First-principles data

With r²SCAN, we obtain for CsPdCr2O8 (space group P-3) a density-of-states mass of conduction electrons of 7.0 m_e, a conduction band effective density of states Nc at room temperature of 4.6e+20 cm⁻³, an energy difference from the first conduction band to the next with the same spin of 0.15 eV, a hole effective mass of 5.3 m_e, a hole DOS effective mass of 7.8 m_e and a Nv at room temperature of 5.5e+20 cm⁻³.
Calculations on substitutional nitrogen on the antimony site in half-Heusler PtSbSc (space group F-43m) with r2SCAN with HSE06 band edges (remark: further charges may be stable) yield a (-2/-1) level relative to the valence band maximum of 0.27 eV, a (-2/-1) level's depth below the conduction band minimum of 0.67 eV, a (-3/-2) level relative to the valence band maximum of 0.46 eV, a (-3/-2) level's depth below the conduction band minimum of 0.48 eV, a (-4/-3) level relative to the valence band maximum of 0.55 eV and a (-4/-3) level's depth below the conduction band minimum of 0.39 eV.
Calculations on the (10-1) facet of double perovskite IrO6Sr2Y (space group P21/c) (outermost layer O, subsurface O and O) with r²SCAN yield a directionally averaged tensile surface stress of 1.2 N/m.
With r²SCAN, we obtain for Ni substituting for Ga in L12 Fe3Ga (space group Pm-3m) (1 in 8) an energy of substitution of 0.9 eV.